Calculated properties

CsAuSe (space group Cmcm)
functional: GGA-PBEsol
cell volume V (12 atoms): 424.3 Å³

Cu₂MnV₃S₈ (space group R3m)
functional: r²SCAN+rVV10
cell volume V (hexagonal axes, Z = 3): 707.7 Å³

strontium monosilicide (SrSi) (space group Cmcm)
functional: GGA-PBE
cell volume V (8 atoms): 222.9 Å³

K₂BaNpSe₄ (space group P2/m)
functional: r²SCAN+rVV10
cell volume V (Z = 1): 259.2 Å³

SnAs₂O₅ (space group P2/c)
functional: r²SCAN+rVV10
cell volume V (16 atoms): 216.8 Å³

TaIrGa (space group P6₃/mmc)
functional: GGA-PBE
cell volume V: 93.78 Å³
number of atoms in the cell: 6

HfZr₃Ag₂ (space group P4mm)
functional: r²SCAN+SOC
cell volume V (6 atoms): 126.4 Å³
volume per atom: 21.06 Å³

BeCu₂GeS₄ (space group I-42m)
functional: PET-OMAD-S (machine-learned potential)
cell volume V: 269.1 Å³
number of formula units Z: 2

RhCd (space group P63/mmc)
functional: GGA-PBEsol
cell volume V (Z = 2): 77.93 Å³

RaPbTeO₆ (space group P312)
functional: r²SCAN+rVV10
cell volume V (Z = 1): 153.5 Å³

TmZnSn₂ (space group P4/nmm)
functional: r²SCAN
cell volume V (Z = 2): 185.3 Å³

Sb₂Te₂O₇ (space group C2/m)
functional: r²SCAN
cell volume V: 362.2 Å³
number of atoms in the cell: 22

Mn₂AgAl₃ (space group P4/mmm)
functional: r²SCAN
cell volume V: 87.60 Å³
number of atoms in the cell: 6

Re₂MoS₃Se₂Te (space group Cm)
functional: HSE06+D3(BJ)
cell volume V (Z = 2): 337.3 Å³

La₃HfSc₂Ga₆ (space group Cmmm)
functional: PET-MAD-S 1.6 (machine-learned potential)
cell volume V: 535.5 Å³
number of atoms in the cell: 24
volume per atom: 22.31 Å³

B1 strontium sulphide
functional: PET-OMAD-S (machine-learned potential)
cell volume V: 212.8 Å³
number of formula units Z: 4

Sc5Se6S2 (space group R-3m)
functional: r²SCAN+rVV10
cell volume V (hexagonal axes, 39 atoms): 920.4 Å³
volume per atom: 23.60 Å³

Sr2AgAuO4 (space group C2/m)
functional: MACE-MPA-0 (machine-learned potential)
cell volume V (Z = 2): 260.2 Å³
volume per atom: 16.26 Å³

Zr₄NO (space group Pmmm)
functional: r²SCAN
cell volume V (12 atoms): 193.0 Å³

SrZn₂AsSb (space group P3m1)
functional: revPBE
cell volume V (Z = 1): 132.7 Å³

CuRuO4 (space group Pnc2)
functional: r²SCAN
cell volume V (12 atoms): 119.8 Å³

NbMo₂ (space group Fd-3m)
functional: SevenNet-0 (machine-learned potential)
cell volume V (24 atoms): 418.6 Å³
volume per atom: 17.44 Å³

Na₄Br₃F (space group Pm-3m)
functional: r²SCAN
cell volume V (Z = 1): 189.3 Å³
volume per atom: 23.66 Å³

Be₂Sc₂CO₃ (space group P2₁)
functional: r²SCAN
cell volume V: 156.2 Å³
number of formula units Z: 2